Simulation summary

Calculations on C3H6BiN9O [P21/c] with r²SCAN+rVV10 yield a layer electron affinity of 2.36 eV, a layer thickness between outermost nuclei of 11.86 Å, a layer spacing in the crystal of 12.71 Å and a shortest contact between layers of 2.44 Å.